DFT results

Crystal; Symmetry; Theory; PBEsol specific heat at constant pressure at 300 K [J/(mol K)]; experiment
NiSi2AsP2; Imm2, #44; PBEsol, quasi-harmonic to first order, at constant pressure, with the electrons' part, if any; 127.8; -
BaSn(PO4)2; R-3, #148; PBEsol, quasi-harmonic to first order, at constant pressure, with the electrons' part, if any; 208; -
Nb2C; P-3m1, #164; PBEsol, quasi-harmonic to first order, at constant pressure; 60.0; NbC0.500 (alloy, β-Nb2C, P63/mmc): heat capacity = 7.59 cal/(mol K) (298.15 K)
Sc2NiPt; Fm-3m; PBEsol, quasi-harmonic to first order, at constant pressure; 99.2; -
NaRhS2; R-3m; PBEsol, quasi-harmonic to first order, at constant pressure, with the electrons' part, if any; 91.2; -
brannerite-type CdV2O6; C2/m; PBEsol, quasi-harmonic to first order, at constant pressure, with the electrons' part, if any; 171.0; -
Ga2Al7; Cmmm, #65; PBEsol, quasi-harmonic to first order, at constant pressure, with the electrons' part, if any; 220.5; -
perovskite SrPdH3; -; PBEsol, quasi-harmonic to first order, at constant pressure; 76.0; -
NdOsRhB2; Fdd2, #43; PBEsol, quasi-harmonic to first order, at constant pressure, with the electrons' part, if any; 103.0; -
ZrGeSb; P4/nmm, #129; PBEsol, quasi-harmonic to first order, at constant pressure, with the electrons' part, if any; 73.2; -
Mo3ZnGa2B3; Cmcm, #63; PBEsol, quasi-harmonic to first order, at constant pressure, with the electrons' part, if any; 185.4; -
La2Zr2O7; Fd-3m, #227; PBEsol, quasi-harmonic to first order, at constant pressure; 229; -
CaLaTc4Si4; P4/mmm, #123; PBEsol, quasi-harmonic to first order, at constant pressure, with the electrons' part, if any; 230; -
PrPd2Hg4Tl3; Amm2; PBEsol, quasi-harmonic to first order, at constant pressure, with the electrons' part, if any; 262; -
Mo2PdAl2B2; Cmmm, #65; PBEsol, quasi-harmonic to first order, at constant pressure, with the electrons' part, if any; 143.5; -
Ni3H4; Pm-3m, #221; PBEsol, quasi-harmonic to first order, at constant pressure, with the electrons' part, if any; 102.2; -
YSiB; P-6m2, #187; PBEsol, quasi-harmonic to first order, at constant pressure; 59.7; -
Th2CN; R-3m, #166; PBEsol, quasi-harmonic to first order, at constant pressure, with the electrons' part, if any; 92.4; -
ThOsBN; P4/nmm, #129; PBEsol, quasi-harmonic to first order, at constant pressure, with the electrons' part, if any; 82.0; -
SrTiN2; P4/nmm, #129; PBEsol, quasi-harmonic to first order, at constant pressure; 78.4; -
D024 TiPt3; P63/mmc; PBEsol, quasi-harmonic to first order, at constant pressure, with the electrons' part, if any; 98.4; -
LaPd2Ga2; P4/nmm, #129; PBEsol, quasi-harmonic to first order, at constant pressure; 125.5; -
Ac3Po4; I-43d; PBEsol, quasi-harmonic to first order, at constant pressure, with the electrons' part, if any; 181.3; -
ErZn2Ga2; I4/mmm; PBEsol, quasi-harmonic to first order, at constant pressure, with the electrons' part, if any; 123.0; -
PrGaSb2; C2221, #20; PBEsol, quasi-harmonic to first order, at constant pressure, with the electrons' part, if any; 99.6; -
Sc3Pt3BeSi2; P-62m, #189; PBEsol, quasi-harmonic to first order, at constant pressure; 206.1; -
Tm2Zn17; R-3m; PBEsol, quasi-harmonic to first order, at constant pressure, with the electrons' part, if any; 475; -
WO2; P21, #4; PBEsol, quasi-harmonic to first order, at constant pressure; 54.6; WO2 (P21/c): heat capacity = 56.1 J/(mol K) (298 K)
Li2PrIBr2; R3m; PBEsol, quasi-harmonic to first order, at constant pressure; 153.0; -
TmCd3; Cmcm, #63; PBEsol, quasi-harmonic to first order, at constant pressure; 102.4; -
PrRhAs; I41md; PBEsol, quasi-harmonic to first order, at constant pressure, with the electrons' part, if any; 74.1; -
Ti2ReB2; P4/mbm, #127; PBEsol, quasi-harmonic to first order, at constant pressure; 95.5; -